- MoSi2-type OsAl2, at T = 300 K: r2SCAN κ_lat (a axis) 23 W/mK, κ_L along b 23 W/mK, lattice thermal conductivity along the c axis 23 W/mK
- Xe (space group P63/mmc): SevenNet-l3i5+D3(BJ) (machine-learned potential) (remark: without LO-TO splitting) highest Γ-point phonon frequency 30 1/cm
- C16H12Se2 (space group P21/c, No. 14): DD-r2SCANH theoretical bandgap energy 3.26 eV
- Au4CuAg4 (space group I-42m): HSE06 formation energy 0.08 eV/atom
- RbPbCrCl6 (rubidium lead chromium chloride) (space group P312, No. 149): r2SCAN+U+rVV10 hole effective mass m_h* in the (001) plane 34 mₑ, m_h* along c 41 mₑ
- ordered In0.25Al0.75P0.75Sb0.25 (space group R3m, No. 160), Mg substitutional on Al (next to 4 P), 1 out of 12: r2SCAN substitution energy 0.25 eV
- ordered Zn0.5Hg0.5S (space group I-42d, No. 122): optB88-vdW average volume per atom 23.5 Å^3/atom
- ordered Mg1.5Zn4.5Pd (space group Immm, No. 71): r2SCAN interband imaginary permittivity ε″ at 3 eV 10, interband imaginary permittivity ε″ at 5 eV 3.6